DFT results

With r2SCAN, we obtain for AgV$_2$O$_6$ (P$\bar{1}$) a bulk elastic modulus of 98 GPa.

Calculations on Sc$_3$RhSi$_3$ (Pnma) with r2SCAN yield a bulk elastic modulus of 127 GPa.

Calculations on gallogermanate iodide sodalite (Na$_4$Ga$_3$Ge$_3$O$_{12}$I) with r2SCAN yield a bulk elastic modulus of 58 GPa.

With r2SCAN, we obtain for CaNiSi$_2$ (R$\bar{3}$m) a bulk elastic modulus of 92 GPa.

Calculations on Cs$_2$InI$_5$ (P4/mmm) with PBEsol yield a bulk elastic modulus of 10 GPa.

With r2SCAN, we obtain for C15b Laves phase CaMgNi$_4$ a bulk elastic modulus of 117 GPa.

With r2SCAN, we obtain for Ruddlesden–Popper K$_2$SrTa$_2$O$_7$ a bulk elastic modulus of 111 GPa.

With r2SCAN, we obtain for Co$_4$PtGa$_5$ (R$\bar{3}$m) a bulk elastic modulus of 158 GPa.

Measurements on CuH (P63mc) find a bulk modulus of 72.5 GPa (298 K, DAC XRD compression). Calculations on CuH (P6$_3$mc) with r2SCAN yield a bulk elastic modulus of 119 GPa.

With r2SCAN, we obtain for LaYO$_3$ (R3c) a bulk elastic modulus of 124 GPa.

With r2SCAN, we obtain for rhombohedral Cr$_2$Se$_3$ a bulk elastic modulus of 62 GPa.

Calculations on LaGaBi2 (P6/mmm) with r²SCAN+rVV10 yield a bulk elastic modulus of 59 GPa.